First-principles data

rhombohedral AgPd2Sn intermetallic (R3m, rhombohedral); SevenNet-l3i5 (machine-learned potential); unit cell volume (hexagonal axes, Z = 6): 417.0 Å³
orthorhombic lithium manganese oxide (Li5Mn7O16) (Pnnm, orthorhombic); r2SCAN+U; unit cell volume: 543.8 Å³; number of atoms in the cell: 56; volume per atom: 9.710 Å³
cubic ytterbium iron hydride (Yb2FeH6) (Fm-3m, cubic); PBEsol; unit cell volume (Z = 4): 312.1 Å³
tetragonal ScSiS (P4/nmm, tetragonal); PBEsol; unit cell volume: 100.4 Å³; number of atoms in the cell: 6
barite-type CaSO4 (Pnma); r²SCAN; unit cell volume: 282.5 Å³; number of formula units Z: 4; volume per atom: 11.77 Å³
HfNb3C3N (P4/mmm); r²SCAN; unit cell volume (Z = 1): 91.36 Å³
tetragonal Mn2FePt intermetallic (P4/mmm, tetragonal); r²SCAN; unit cell volume: 54.44 Å³; number of atoms in the cell: 4; volume per atom: 13.61 Å³
rhombohedral SrCdAsI (R-3m, rhombohedral); HSE06+D3; unit cell volume (hexagonal axes): 784.6 Å³; number of atoms in the cell: 24